DFT results

Au2 Ga2 Sc1 Y1 (C2/m, No. 12) | r2SCAN | unit cell volume: 234.5 Å³ | number of formula units Z: 2 | volume per atom: 19.54 Å³
Al4 As1 P2 Sb1 (Cm, No. 8) | PBE | unit cell volume: 378.4 Å³ | number of formula units Z: 2
Cs2Ag2TiS4 (P42/mcm) | vdW-DF3-opt2 | unit cell volume: 485.8 Å³ | number of formula units Z: 2
In2 N1 P1 (P3m1, No. 156) | PW91 | unit cell volume (Z = 1): 85.60 Å³ | volume per atom: 21.40 Å³
Hf4AlC3 (P63/mmc) | r2SCAN | unit cell volume (16 atoms): 233.1 Å³
K2AlF6 (P-3m1) | SevenNet-0 (machine-learned potential) | unit cell volume: 133.3 Å³ | number of atoms in the cell: 9 | volume per atom: 14.81 Å³
ordered Sc4.5Al1.5N (P-3m1, No. 164) | r2SCAN | unit cell volume: 259.6 Å³ | number of atoms in the cell: 14
Ag2 Ba1 S4 Sn1 (I222, No. 23) | r2SCAN+D3(BJ) | unit cell volume (16 atoms): 395.4 Å³ | volume per atom: 24.71 Å³
Zr9Ga2C6 (C2/m) | r2SCAN | unit cell volume: 552.8 Å³ | number of atoms in the cell: 34
TiBiO3 (Pm-3m) | r2SCAN+rVV10 | unit cell volume (Z = 1): 60.59 Å³
Au3 Gd1 O6 (I4_1/a, No. 88) | r2SCAN | unit cell volume (80 atoms): 1102 Å³ | volume per atom: 13.78 Å³
LiBr·H2O (Cmcm, No. 63) | r2SCAN | unit cell volume (40 atoms): 507.6 Å³